First-principles data

Ga12 Pt1 Zn6 in No. 148 was studied in r2SCAN, where its CIELAB lightness equals 90, its CIE a* equals 0.00, its b* (CIELAB color) equals 0.00 and its CIELAB chroma equals 0.00.

Within r2SCAN, Mn4 Ta1 W1 in No. 216 is found to have a CIELAB lightness of 82, a CIE a* of -1, a b* (CIELAB color) of 3 and a CIELAB chroma of 3.

Al3 Mg1 Pd3 in No. 166 was studied in r2SCAN, where its CIELAB lightness equals 82, its CIE a* equals 12, its b* (CIELAB color) equals 27 and its CIELAB chroma equals 30.

Nd1 Pd1 Zn1 in No. 189 was studied in r2SCAN, where its CIELAB lightness equals 79, its CIE a* equals -2 and its b* (CIELAB color) equals 7.

Co1 Ti2 in No. 63 was studied in r2SCAN, where its CIELAB lightness equals 79, its CIE a* equals 2, its b* (CIELAB color) equals 1 and its CIELAB chroma equals 2.

Ir2 La3 Mg1 in No. 72 was studied in r2SCAN, where its CIELAB lightness equals 70, its CIE a* equals 6, its b* (CIELAB color) equals 4 and its CIELAB chroma equals 8.

Within r2SCAN, Ba1 F7 Zn2 in No. 65 is found to have a CIELAB lightness of 20, a CIE a* of 13, a b* (CIELAB color) of 2 and a CIELAB chroma of 14.

Within r2SCAN, Ag2 Sn1 in No. 139 is found to have a CIELAB lightness of 83, a CIE a* of -1, a b* (CIELAB color) of -3 and a CIELAB chroma of 3.

Cu4 In2 Mg1 Mn1 in No. 123 was studied in r2SCAN, where its CIELAB lightness equals 79, its CIE a* equals 0.00, its b* (CIELAB color) equals 0.00 and its CIELAB chroma equals 0.00.

Hf4 Ni1 Si1 in No. 97 was studied in r2SCAN, where its CIELAB lightness equals 76, its CIE a* equals 8, its b* (CIELAB color) equals 3 and its CIELAB chroma equals 9.

Cd1 Ce1 Ni4 in No. 216 was studied in r2SCAN, where its CIELAB lightness equals 83, its CIE a* equals -3, its b* (CIELAB color) equals 9 and its CIELAB chroma equals 10.

Co4 Mn1 Si2 V1 in No. 166 was studied in r2SCAN, where its CIELAB lightness equals 75, its CIE a* equals 0.00, its b* (CIELAB color) equals -10 and its CIELAB chroma equals 10.

La1 Si3 Zn4 in No. 123 was studied in r2SCAN, where its CIELAB lightness equals 80, its CIE a* equals 2, its b* (CIELAB color) equals -1 and its CIELAB chroma equals 2.

Within r2SCAN, RhPd3Si4 in Pm is found to have a CIELAB lightness of 73, a CIE a* of 1, a b* (CIELAB color) of -2 and a CIELAB chroma of 2.

As2 Pd1 Sc6 Se3 in No. 12 was studied in r2SCAN, where its CIELAB lightness equals 62, its CIE a* equals -5, its b* (CIELAB color) equals -3 and its CIELAB chroma equals 6.

Within r2SCAN, Bi2 Co1 Zr4 in No. 140 is found to have a CIELAB lightness of 76, a CIE a* of -2, a b* (CIELAB color) of 5 and a CIELAB chroma of 5.